Computed values

[r2SCAN] CrAgCsO₄ (P1, No. 1): conventional cell volume = 412.6 Å³, number of atoms in the cell = 21, volume per atom = 19.65 Å³
[r2SCAN] Ta (tantalum metal) (Pmma, No. 51): conventional cell volume = 145.2 Å³, number of atoms in the cell = 8
[PET-OMat-S+D3(BJ) (machine-learned potential)] anatase-type zirconium dioxide: unit cell volume = 172.6 Å³, number of formula units Z = 4
[vdW-DF-cx] YGa (Cmcm): volume of the unit cell = 186.3 Å³, number of formula units Z = 4
[LDA] ordered Sn₀.₂₅Si₀.₇₅ (P-6m2, No. 187): unit-cell volume (8 atoms) = 181.8 Å³
[AM05] KAgO2 (Cmcm): volume of the unit cell (16 atoms) = 312.0 Å³
[Stillinger-Weber (force field)] Zn₂Cd₂S₃Te (Pmm2, No. 25): unit cell volume = 194.3 Å³, number of formula units Z = 1, volume per atom = 24.28 Å³
[r2SCAN] AlAu₃Mg₂ (Cmmm, No. 65): unit cell volume (12 atoms) = 204.0 Å³, volume per atom = 17.00 Å³
[r2SCAN+SOC] ordered RuPdSb₀.₂₅As₀.₇₅ (P-43m, No. 215): conventional cell volume (12 atoms) = 198.0 Å³, volume per atom = 16.50 Å³
[PBE+D3(BJ)] ZrTaS₄ (P2/m, No. 10): cell volume V = 119.5 Å³, number of formula units Z = 1
[MACE-MPA-0 (machine-learned potential)] zinc-blende quicklime: unit cell volume (Z = 4) = 148.0 Å³
[PET-OMAD-S (machine-learned potential)] Zn₂SrAs₂ (P-3m1, No. 164): unit cell volume = 109.1 Å³, number of formula units Z = 1
[r2SCAN+rVV10] C₁₄H₁₆N₂S (P-1, No. 2): unit-cell volume (66 atoms) = 603.9 Å³
[PBEsol] CaCePd2As2 (Pmma): cell volume V (Z = 2) = 243.7 Å³
[PBE+D3] vacancy-ordered double perovskite cesium tin(IV) bromide: unit cell volume = 1295 Å³, number of formula units Z = 4
[PBEsol] ordered Ge₀.₅Si₀.₅O₂ (P321, No. 150): volume of the conventional unit cell (12 atoms) = 201.8 Å³